Simulation summary

DFT (PBEsol) predicts that the nickel tin oxide Ni2SnO4 (Fd-3m, No. 227) has a conventional cell volume of 613.6 Å³ and a number of atoms in the cell of 56.
SevenNet-l3i5 (machine-learned potential) gives the calcium magnesium oxide Ca3MgO8 (R-3, No. 148) a conventional cell volume (hexagonal axes, 36 atoms) of 449.6 Å³.